DFT results

At the DFT-r2SCAN level, Sr2CaSbO6 (P2_1/c, monoclinic) shows a states at the Fermi level of 0.44 per eV per atom.
According to DFT-r2SCAN, Pt2Ga3 (P-3m1, trigonal) has a states at the Fermi level per eV per atom of its element (Pt 5d) of 0.16, a states at the Fermi level per eV per atom of its element (Ga 4s) of 0.13 and a states at the Fermi level per eV per atom of its element (Ga 4p) of 0.15.
According to DFT-r2SCAN, a configurationally random alloy of PdGe0.5Si0.5 (Pnma, orthorhombic) has an energy of formation of -0.46 eV/atom.
At the r2SCAN+rVV10 level, In–Al–Si–O glass (23.2 at.% In, 13 at.% Al, 3.1 at.% Si and 60.6 at.% O) (remark: a learned potential made the glass; this method failed its lab check; its conductivities tend to be low) shows a Allen-Feldman thermal conductivity (600 K) of 0.887 W/(m K).
At the DFT-HSE06 level, ScInSe2 (R-3m, rhombohedral) shows a computed band gap of 0.48 eV.
According to AM05, Nb6GaPb (Pm-3, cubic) has a volume of 17.9 Å³/atom.
At the DFT-r2SCAN level, TlH2PO3Se (Cm, monoclinic) shows an electron mass (along b) of 0.40 m_e, an electron mass (at 15° from [10−1]) of 0.50 m_e and an electron mass (at 18° from [101]) of 1.3 m_e.
According to DFT-r2SCAN, WPt2Cu (Pmmm, orthorhombic) has an energy of formation of -0.20 eV/atom.
At the DFT-r2SCAN level, FeNi14Zn (Amm2, orthorhombic) shows a nearest neighbours (Ni–Ni) of 2.46 Å, a nearest neighbours (Fe–Ni) of 2.47 Å and a nearest neighbours (Ni–Zn) of 2.47 Å.
At the DFT-PBEsol level, Mn6PdPt3Ni4 (P1) (remark: not the ground state) shows a density of states within about 0.4 eV of the Fermi level of 1.026 states/eV per atom, a spin polarisation near the Fermi level of -6.29 % and a largest spin moment on one atom of 3.569 μB.
At the DFT-r2SCAN level, the (0001) surface plane of karelianite (V2O3) (V termination above 3 O) shows a tensile surface stress averaged over directions of -1.7 N/m.
According to DFT-r2SCAN, ThCmO4 (I4_1/amd, tetragonal) has a sizes of spin moments (with spin-orbit coupling, Cm) of 5.63 μB.
According to DFT-r2SCAN, Ba3Si2 (P4_32_12, tetragonal) has a gap slope with pressure of 10.9 meV/GPa, a computed gap slope with log volume of -0.35 eV, a computed least direct gap slope with log volume of -1.16 eV and a hydrostatic bulk modulus of 32.3 GPa.
At the r2SCAN shifted to the HSE06 gap level, BePuF5 (C2/c, monoclinic) shows an onset of direct absorption at 1 per μm of 3.87 eV, a computed onset above band gap of 0.01 eV, an onset of direct absorption at 10 per μm of 6.84 eV, a direct absorption at 589 nm of 0.00 per μm and an efficiency of an ideal solar cell 0.5 μm thick by direct absorption of 0.1 %.
At the DFT-r2SCAN level, InAlPAs (P3m1, trigonal) (sheared by +3% between the [1-100] and [0001] axes) shows a mean distance to the nearest neighbour of 2.457 Å, a shortest distance from In to its first shell of neighbours of 2.524 Å and a longest distance from In to its first shell of neighbours of 2.644 Å.
At the r2SCAN+rVV10 shifted to the HSE06 gap level, TlGaBr4 (P2_1/c, monoclinic) shows a refractive index at 589 nm (along b) of 2.00, a refractive index at 589 nm (at 19° from c) of 2.01 and a refractive index at 589 nm (at 38° from a) of 2.02.